With r2SCAN meta-GGA, we obtain for SrMg3GeN4 in Cm, monoclinic a magnetic moment of 0.00 μB per formula unit.
Calculations on ScHfCo2 in Fm-3m with GGA-PBE yield a magnetic moment of 1.12 μB per formula unit.
Calculations on FePO4 (ferric phosphate) in Cc, monoclinic with r²SCAN+U yield a magnetic moment of 0.00 μB per formula unit.
Calculations on Ti3N3Br2Cl in Pmm2, orthorhombic with r²SCAN+D3 yield a magnetic moment of 0.00 μB per formula unit.
Calculations on TiIrO4 in Cmmm, orthorhombic with r2SCAN meta-GGA yield a magnetic moment of 0.00 μB per formula unit.
With r²SCAN+rVV10, we obtain for IrPd2PtCu4As in Amm2, orthorhombic a magnetic moment of 0.00 μB per formula unit.
Calculations on ZnGaAlO4 in Imma, orthorhombic with HSE06 hybrid DFT yield a magnetic moment of 0.00 μB per formula unit.
With r2SCAN meta-GGA, we obtain for MnGe53 in F-43m, cubic a magnetic moment of 3.20 μB per formula unit.